Simulation summary

We ran the study of adsorption in HSE06+D4 (starting from r2SCAN's structures) on InLaSrO₄(1 0 0) surface (space group #29) (slab: large) (remark: at this coverage) and found that its ΔE_ads of H (HSE06-D4) is 0.64 eV.

We ran the study of adsorption in HSE06+D4 (starting from r2SCAN's structures) on the (10-10) surface of ScTaN2 (space group P63/mmc) and found that its ΔE_ads of H (HSE06-D4) is -1.18 eV, its ΔE_ads of Cl (HSE06-D4) is -3.14 eV and its HSE06+D4 adsorption energy difference (H minus Cl) is 1.96 eV.